| compound | space group | case | method | result |
|---|---|---|---|---|
| Ba2SrO3 | P-3m1 | (10-10) surface, ending in BaO over SrO | r2SCAN | occupied surface-state level above the bulk VBM 0.47 eV; empty surface state depth below EC 0.46 eV; isotropic surface stress f (tensile positive) -0.6 N/m |
| Ba4Sn3O10(1 0 0) slab | I4/mmm, tetragonal | Ba4Sn3O10-terminated, with Ba4Sn3O10 beneath | r2SCAN | occupied surface-state level above the bulk VBM 0.54 eV; empty surface state depth below EC 0.46 eV; isotropic surface stress f (tensile positive) 1.8 N/m |
| α-MgH2(1 0 0) slab | P42/mnm, tetragonal | H-terminated, with Mg beneath | r2SCAN | occupied surface-state level above the bulk VBM 0.56 eV; isotropic surface stress f (tensile positive) 0.6 N/m |
| Ba2CaSeO6 | Fm-3m | (110) surface, ending in 2 O over Ba2CaSeO2 | r2SCAN | occupied surface-state level above the bulk VBM 0.91 eV; isotropic surface stress f (tensile positive) -0.4 N/m |
| Cs2CrO4(1 0 0) slab | Pnma, orthorhombic | Cs-terminated, with O beneath | r2SCAN | occupied surface-state level above the bulk VBM 0.19 eV; isotropic surface stress f (tensile positive) 0.1 N/m |
| Aurivillius-phase SrBi2Nb2O9(1 1 0) slab | Cmc21, orthorhombic | O-terminated, with Bi, O and NbO beneath | r2SCAN | occupied surface-state level above the bulk VBM 0.63 eV; empty surface state depth below EC 0.14 eV; isotropic surface stress f (tensile positive) -0.7 N/m |
| LaP7(0 0 1) slab | P21/c, monoclinic | P-terminated, with P, P and P beneath | r2SCAN | occupied surface-state level above the bulk VBM 0.61 eV; isotropic surface stress f (tensile positive) 1.2 N/m |
| Ag3SiF7(0 1 0) slab | Cm, monoclinic | Ag-terminated, with 2 F beneath | r2SCAN | occupied surface-state level above the bulk VBM 0.34 eV; isotropic surface stress f (tensile positive) 0.6 N/m |